Mo2FeCo3 (P63/mmc) | r2SCAN meta-GGA | free-carrier plasma frequency: 2.99 eV | root-mean-square Fermi velocity: 1.98 ×10⁵ m/s | ρ·λ: 12.4 ×10⁻¹⁶ Ω m² | minimum plasma energy ħω_p: 2.97 eV | Drude plasma energy (maximum over directions): 2.99 eV | product of resistivity and electron mean free path along the most favourable axis: 11.8 ×10⁻¹⁶ Ω m²
Ni3Al15Ge4 (Im-3m) | r2SCAN meta-GGA | shortest Ni–Al bond length: 2.42 angstrom | shortest Al–Ge bond length: 2.56 angstrom
ordered Ga0.75Al0.25P0.25As0.75 (Pmm2), uniaxially strained by +1.5% along [010] | DFT-LDA | mean atomic volume: 22 Å3/atom
NaCu3F7 (C2/c) | r²SCAN and HSE06 | εs: 6
Tl2Se5 (I4/m) | DFT (PBEsol) | electron effective mass m*: 0.44 mₑ
C4H16B5NO11 (P1) | HSE12 | electron effective mass m*: 0.72 mₑ
fluorite CaF2, La_Ca-La_Ca complex | HSE06 hybrid DFT (remark: the host may rearrange around La_Ca–La_Ca(-2); shallow levels aren't counted) | minimum stable charge: -2 e
InAlTe3 (Cc), V_Te, Wyckoff 4a (0.39, 0.43, 0.65), at the chemical potential limit that most favors the defect | r²SCAN+rVV10 with HSE06 band edges (remark: further charges may be stable) | formation energy in the +2 charge state with the Fermi level at the valence band maximum: 1.25 eV | formation energy in the +1 charge state with the Fermi level at the valence band maximum: 1.94 eV | formation energy in the 0 charge state with the Fermi level at the valence band maximum: 1.07 eV | formation energy in the -1 charge state with the Fermi level at the valence band maximum: 2.45 eV | formation energy in the -2 charge state with the Fermi level at the valence band maximum: 4.08 eV
La3Pt2Ga4 (C2/m) | r2SCAN meta-GGA | DOS at the Fermi level (SOC included): 0.37 per eV per atom
tetragonal LiOH(001) with a face-centered cubic Al(100) overlayer | r²SCAN+rVV10 | shortest distance across the interface: 2.60 angstrom | interface dipole Δ: 0.558 eV
ScVRu2 (110) surface (P4/mmm) | r2SCAN meta-GGA | surface energy: 2.3 J/m²
CaHf4S8 (R-3m) | r2SCAN meta-GGA | reflectance (λ = 450 nm): 31 % | reflectance (λ = 550 nm): 19 % | reflectance (λ = 633 nm): 13 % | reflectance (λ = 650 nm): 12 %
HfGe15Te8Se8 (P1) | r2SCAN meta-GGA | ΔHf: -0.1 eV/atom
Lu3C2H (Immm) | r2SCAN meta-GGA | average QTAIM atomic volume of Lu: 14.0 Å3 | average QTAIM atomic volume of C: 18.3 Å3 | average QTAIM atomic volume of H: 10.6 Å3
Ba2MgB6O12 (R-3), Cr_Mg | r²SCAN with HSE06 band edges (remark: further charges may be stable) | (+1/+2) CTL above the VBM: 0.92 eV | (+1/+2) CTL below the CBM: 6.27 eV | (0/+1) CTL above the VBM: 4.82 eV | (0/+1) CTL below the CBM: 2.38 eV | (-2/0) CTL above the VBM: 6.47 eV | (-2/0) CTL below the CBM: 0.73 eV
Ba3Mg4O7 (Immm) | optB88-vdW (remark: doubtful: it includes the strain energy of another functional's geometry) | ΔHf: -2.6 eV/atom